[r²SCAN] Ag3InF6 in R-3c, No. 167: unit cell volume (hexagonal axes) = 944.4 Å³, number of formula units Z = 6
[HSE06+D3] Nb2TeSe2O13 in C2, No. 5: unit cell volume = 1006 Å³, number of formula units Z = 4
[r²SCAN] SbSiTe3 in R-3: unit cell volume (hexagonal axes, Z = 6) = 1024 Å³
[GGA-PBE] PbSn3S8 in Cmmm, No. 65: unit cell volume = 615.8 Å³, number of atoms in the cell = 24
[GGA-PBEsol] AgAuZnSiS4 in I-4, No. 82: unit cell volume = 322.8 Å³, number of formula units Z = 2
[GFN1-xTB (tight binding)] Ge7Si in P3m1, No. 156: unit cell volume = 192.2 Å³, number of formula units Z = 1
[EAM (force field)] AlCu in P-6m2, No. 187: unit cell volume (2 atoms) = 25.70 Å³
[r²SCAN+rVV10] BaSe3 in Aea2: unit cell volume = 505.8 Å³, number of atoms in the cell = 16